DFT results

[r2SCAN+D4] AlSc2 [P63/mmc]: magnetic moment = 0.3 μB per atom
[r2SCAN+U] SnAl2FeO6 [P1]: magnetic moment = 0.0 μB per atom
[r²SCAN] InZn2Ni3Mg6Sb3Te6 [P3m1]: magnetic moment = 0.0 μB per atom
[r²SCAN] K2ZnZrSe3S [Pm]: magnetic moment = 0.0 μB per atom